Computed values

Calculations on CaVC (space group Pnma) with r2SCAN yield a net spin moment of 0.00 μ_B/atom.
Calculations on Fe₂As₂O₇·2H₂O (space group P2₁/c) with r2SCAN+U yield a net spin moment of 0.00 μ_B/atom.
Calculations on PrZr₂Ir₂ (space group I4/mmm) with r2SCAN (remark: 4f moments left out) yield a net spin moment of 0.00 μ_B/atom.
Calculations on KIn4(PF6)4I (space group I4) with r2SCAN+rVV10 yield a net spin moment of 0.00 μ_B/atom.
With r2SCANh, we obtain for yttrium cyanamide (space group C2/m) a net spin moment of 0.00 μ_B/atom.
Calculations on GdCoPb5 (space group P4/mmm) (-1% biaxial strain in the (001) plane) with PBEsol yield a net spin moment of 1.08 μ_B/atom.
Calculations on VReO6 (space group R3) with r2SCAN+U yield a net spin moment of 0.00 μ_B/atom.
Calculations on Yb₃Cu₃(TeO₃)₄Cl₆ (space group P2/c) with r2SCAN+rVV10 yield a net spin moment of 0.00 μ_B/atom.
With r2SCAN+rVV10, we obtain for ZnAlAsTe (space group R3m) a net spin moment of 0.00 μ_B/atom.
Calculations on BaBeSi (space group P4/nmm) with rev-vdW-DF2 yield a net spin moment of 0.00 μ_B/atom.
With r2SCAN, we obtain for NiZrN2 (space group Pnma) a net spin moment of 0.00 μ_B/atom.
With r2SCAN, we obtain for SrBi2O6 (space group P-31m) a net spin moment of 0.00 μ_B/atom.